Q: What does HSE give for YInMn2O7 (Imma)?
A: The formation energy is -2.16 eV/atom.

Q: What does r2SCAN+U give for VOF (Pnma)?
A: The formation energy is -2.82 eV/atom.

Task: estimate the r²SCAN result for Ba5Sb2O9(O2) (C2/c).
Answer: formation energy -2.44 eV/atom

Q: What does LDA give for Cu2MnGeS4 (I-4) (remark: doubtful: it includes the strain energy of another functional's geometry)?
A: The formation energy is -0.41 eV/atom.